Calculated properties

orthorhombic Hf2Rh5Pt [Pbam, no. 55] by r²SCAN → nearest neighbours (Hf–Rh) 2.74 Å, nearest neighbours (Rh–Pt) 2.77 Å, nearest neighbours (Rh–Rh) 2.77 Å
rhombohedral CoRuF6 [R-3, no. 148] by r²SCAN+U → nearest neighbours (Ru–F) 1.93 Å, nearest neighbours (Co–F) 2.03 Å
monoclinic AgCrTiS4 [P2/m, no. 10] by r²SCAN → nearest neighbours (Cr–S) 2.42 Å, nearest neighbours (Ti–S) 2.42 Å, nearest neighbours (Ag–S) 2.63 Å
post-perovskite magnesium metasilicate, sheared by +1.12% between the [010] and [100] axes by HISS → lowest optical phonon at the zone centre (negative if imaginary) 210.5 cm⁻¹
tetragonal Y5Mg4Pd [P4/mmm, no. 123], (001) slab, Mg-terminated, with Y, Mg, Y and Mg beneath by r²SCAN → work function 3.4 eV
MnCrS4 [P2/m] by r²SCAN+rVV10 → plasma frequency 2.56 eV, rms Fermi velocity 3.55 ×10⁵ m/s, resistivity times mean free path 28.2 ×10⁻¹⁶ Ω m², lowest plasma frequency 2.29 eV, highest plasma frequency 2.83 eV, resistivity times mean free path along best axis 22.3 ×10⁻¹⁶ Ω m²
tetragonal Cu2PdSiSe4 [I-42m, no. 121] by r²SCAN → volume 21 Å³/atom
Zr4CoC2 [Cmcm] by r²SCAN → log moment slope with log volume 6.99, hydrostatic bulk modulus 160 GPa
orthorhombic Ba2HgAs2 [Cmc21, no. 36] by TASK → computed band gap 0.8 eV
orthorhombic LaMgPtAl [Amm2, no. 38] by r²SCAN → formation energy -0.9 eV/atom
tetragonal Ba2CdO3 [I4/mmm, no. 139] by vdW-DF-C09 → computed smallest direct gap 1.898 eV
Ta4Pt5Sn5 [I-4] by r²SCAN → electrons per atom (filled shells, Ta 5d) 3.9, band centre from the valence band top (filled shells, Ta 5d) -2.49 eV, electrons per atom (filled shells, Pt 5d) 8.8, band centre from the valence band top (filled shells, Pt 5d) -4.23 eV, electrons per atom (filled shells, Sn 5s) 1.4, band centre from the valence band top (filled shells, Sn 5s) -7.56 eV